Pb<sub>5</sub>Sn<sub>3</sub> (P-43m) by HSE06 hybrid DFT → unit cell volume 313.9 Å³, number of formula units Z 1
HoPr<sub>2</sub>K<sub>3</sub>O<sub>6</sub> (C2/m) by r2SCAN meta-GGA → unit cell volume (Z = 2) 416.6 Å³
NiZrGe (P6<sub>3</sub>mc) by DFT-LDA → unit cell volume 91.50 Å³, number of atoms in the cell 6
BiPbPd<sub>5</sub> (P4/mmm) by r2SCAN meta-GGA → unit cell volume (Z = 1) 130.1 Å³
BNTe3 (P321) by r2SCAN meta-GGA → unit cell volume 389.5 Å³, number of formula units Z 3
AlNi<sub>2</sub>Mg (Fm-3m) by GGA-PBEsol → unit cell volume 200.1 Å³, number of atoms in the cell 16, volume per atom 12.50 Å³
cadmium diarsenide (CdAs<sub>2</sub>) (I4<sub>1</sub>22) by r2SCAN meta-GGA → unit cell volume 305.2 Å³, number of formula units Z 4
TiHfN<sub>2</sub> (Pmmn) by r2SCAN meta-GGA → unit cell volume 84.98 Å³, number of formula units Z 2
TiMo3 (Fm-3m) by r2SCAN meta-GGA → unit cell volume 248.9 Å³, number of atoms in the cell 16
HgPb<sub>3</sub>Te<sub>4</sub> (C2/m) by PET-OMAD-S (machine-learned potential) → unit cell volume (16 atoms) 507.6 Å³, volume per atom 31.72 Å³
NdIrP (I41md) by N12 → unit cell volume (Z = 4) 229.1 Å³, volume per atom 19.09 Å³
zinc metasilicate (ZnSiO<sub>3</sub>) (Amm2) by rigid-ion Morse (force field) → unit cell volume (Z = 2) 126.6 Å³